Computed values

1. trigonal Y<sub>9</sub>Al<sub>3</sub>N<sub>2</sub> [P-3m1], neutral Al antisite on the Y site (Al<sub>Y</sub>) (13-fold site), 28-atom cell: r²SCAN (remark: doubtful: the result may have an error that comes from the set-up or the analysis) average outward relaxation of the first-neighbor shell around the defect -0.198 Å
2. tetragonal MgAl<sub>2</sub>Se<sub>4</sub> [I-4], neutral Al antisite on the Mg site (Al<sub>Mg</sub>), 56-atom cell: r²SCAN average outward relaxation of the first-neighbor shell around the defect -0.137 Å, largest atomic shift in the host crystal 0.138 Å
3. VWGeSi3 [Amm2], neutral Ge vacancy, 36-atom cell: r²SCAN average outward relaxation of the first-neighbor shell around the defect -0.035 Å, largest atomic shift in the host crystal 0.147 Å
4. Y2Ni3Cu [P63/mmc], neutral Ni vacancy, 36-atom cell: r²SCAN average outward relaxation of the first-neighbor shell around the defect 0.042 Å, largest atomic shift in the host crystal 0.085 Å
5. monoclinic In<sub>4</sub>HgTe<sub>3</sub> [P2/c], neutral Hg antisite on the In site (Hg<sub>In</sub>) (next to 2 Hg and 4 Te), 32-atom cell: r²SCAN average outward relaxation of the first-neighbor shell around the defect 0.048 Å, largest atomic shift in the host crystal 0.091 Å
6. CaRh2Al2 [P4/nmm], neutral Rh vacancy (5-fold site), 30-atom cell: r²SCAN average outward relaxation of the first-neighbor shell around the defect 0.009 Å, largest atomic shift in the host crystal 0.086 Å
7. Pd2Sn4Sb [R-3m], neutral Sb-on-Pd antisite, 28-atom cell: r²SCAN average outward relaxation of the first-neighbor shell around the defect 0.211 Å, largest atomic shift in the host crystal 0.386 Å
8. orthorhombic InGa<sub>6</sub>As<sub>3</sub>Sb<sub>4</sub> [Imm2], neutral Ga vacancy (V<sub>Ga</sub>) (site 4 of 6), 28-atom cell: r²SCAN average outward relaxation of the first-neighbor shell around the defect -0.080 Å, largest atomic shift in the host crystal 0.176 Å